Simulation summary

W2TaReS8 (#187); r2SCAN+D3(BJ); volume of the unit cell (Z = 1): 219.5 Å³